First-principles data

formula; symmetry; theory; remark; result
monoclinic ZnCdHg4Se2Te4; C2, no. 5; HSE06 hybrid DFT; -; volume of the unit cell (24 atoms) 759.3 Å³
orthorhombic HfTaW; Imma, no. 74; HSE06 hybrid DFT; -; volume of the unit cell (Z = 4) 227.9 Å³
orthorhombic Ba2HfWO7; Ama2, no. 40; r2SCAN+rVV10; -; volume of the conventional unit cell (Z = 4) 635.4 Å³
15R-ZnS; R3m; PET-MAD-S 1.6 (machine-learned potential); -; "unit cell volume (hexagonal axes) 587.9 Å³; number of formula units Z 15"
tetragonal ZrAl3; -; EAM (force field); -; "cell volume (Z = 4) 295.5 Å³; volume per atom 18.47 Å³"
monoclinic Cu2CdTiS4; Pc, no. 7; r2SCAN meta-GGA; -; cell volume (Z = 2) 322.1 Å³
theta-Al2O3; -; rigid-ion Morse (force field); -; "cell volume 178.7 Å³; number of formula units Z 4"
orthorhombic KAgO2; Pmmm, no. 47; r2SCAN meta-GGA; -; cell volume (4 atoms) 62.68 Å³
Li2HfI6; C2; r2SCAN+rVV10; -; "unit cell volume (Z = 2) 619.4 Å³; volume per atom 34.41 Å³"
orthorhombic CrAl2B2; Imm2, no. 44; MACE-MPA-0 (machine-learned potential); doubtful: it relaxed to a cell whose proportions differ from the given one's by over 8%; volume of the unit cell (10 atoms) 113.2 Å³
trigonal In2GaP3; P3m1, no. 156; revTPSS; -; "unit-cell volume 144.1 Å³; number of formula units Z 1"
rhombohedral Th3Sc3Zr4Pt7Au3Pb7Sn3; R3m, no. 160; r2SCAN+rVV10; -; conventional cell volume (hexagonal axes, 90 atoms) 2126 Å³